tetragonal AgC₂K (P4/mmm); DFT (r2SCAN); volume: 23.9 Å³ per atom
CsDySnI6 (P312); r2SCAN+rVV10; m* of holes parallel to the (001) plane: 3.2 m₀; hole effective mass along the c axis: 5.2 m₀